DFT results

| crystal | space group | theory | result |
|---|---|---|---|
| NbSi3C2Ge2 | P3m1 | PBE | unit cell volume (8 atoms) 116.3 Å³ |
| CsKCa2As2 | P4mm | r²SCAN+rVV10 | unit cell volume (6 atoms) 208.4 Å³; volume per atom 34.73 Å³ |
| Y6Si2AsTe3 | C2/m | r²SCAN+rVV10 | unit cell volume (24 atoms) 649.0 Å³ |
| TlNa2PBr6 | R-3 | AM05 | unit cell volume (hexagonal axes) 1006 Å³; number of atoms in the cell 30 |